Computed values

When trigonal Bi₂Se₅Sn₂ [P3̄m1, trigonal] is calculated with r2SCAN+rVV10 and r2SCAN, the Froehlich coupling parameter of the electron polaron is 0.494, the E_b (electron polaron) is 8.4 meV, the polaron mass for electrons is 0.20 m0 and the ⟨ħω_LO⟩ is 17 meV. We ran r2SCAN on trigonal AgAsO₆Te [P3̄1c, trigonal] and found that its Froehlich coupling parameter of the electron polaron is 1.45, its E_b (electron polaron) is 76 meV, its polaron mass for electrons is 0.46 m0, its dimensionless Fröhlich hole–phonon coupling constant is 3.43 and its hole-polaron binding energy E_b is 190 meV. We ran r2SCAN on cubic MnRhSiTi [F4̄3m, cubic] and found that its Froehlich coupling parameter of the electron polaron is 0.255, its E_b (electron polaron) is 13 meV, its polaron mass for electrons is 0.66 m0, its dimensionless Fröhlich hole–phonon coupling constant is 0.207, its hole-polaron binding energy E_b is 10 meV and its polaron mass for holes is 0.50 m0. We ran r2SCAN on trigonal Ba₃N₈O₆P₆ [P3̄, trigonal] and found that its Froehlich coupling parameter of the electron polaron is 3.54, its E_b (electron polaron) is 195 meV, its polaron mass for electrons is 2.4 m0, its dimensionless Fröhlich hole–phonon coupling constant is 4.80, its hole-polaron binding energy E_b is 259 meV and its ⟨ħω_LO⟩ is 53 meV.